Computed values

| compound | symmetry | case | functional | result |
|---|---|---|---|---|
| IrCoRhAl4 | #38 | +1% biaxial strain in the (001) plane | PET-OMat-S (machine-learned potential) | cell volume per atom 14.6 A^3/atom |
| La2MgAg2 | #127 | - | r²SCAN | N(EF) 1.01 per eV per atom |
| AcRuIrGe2 | #119 | - | r²SCAN | unscreened Drude plasma energy 3.85 eV; minimum unscreened plasma energy over polarizations 2.99 eV; position of the lowest plasmon resonance 14.24 eV; solar absorptance αs (opaque) 51 %; luminous transmittance of a 10 nm thick film 29 %; hyperbolic bandwidth 0.17 eV |
| CuInGa4Te8 | #111 | - | r2SCAN+rVV10 | heat of formation -0.36 eV atom⁻¹ |